1. Rb3Tl3CrBr8 (C2/m, No. 12): r²SCAN+U+rVV10 sizes of spin moments (with spin-orbit coupling, Cr) 3.62 μB, net spin moment (with spin-orbit coupling) 4.00 μB per formula unit